With r2SCAN+rVV10, we obtain for CuGeAsTe [I212121] a cell volume V (Z = 4) of 383.4 Å³ and a volume per atom of 23.96 Å³.